{"compound": "LaCo₅Ge₃", "space_group": "Pnma", "method": "DFT-r2SCAN", "volume [Å³/atom]": 15}
{"compound": "Sr₂Ca₂SbAsO", "space_group": "I4mm", "method": "r2SCAN+rVV10", "volume [Å³/atom]": 26}
{"compound": "Nb5Ir", "space_group": "Cmmm", "system": "at 4 GPa", "method": "DFT-r2SCAN", "volume [Å³/atom]": 17}
{"compound": "LiZnAs", "space_group": "Cmc2₁", "method": "DFT-r2SCAN", "volume [Å³/atom]": 17}